Computed values

## F$_6$ReV (P4/mmm), transition: Néel
PBE+U linear response results
Curie-Weiss temperature by linear response: -482 K
magnon bandwidth by linear response: 132 meV
magnon speed by linear response: 42.9 km/s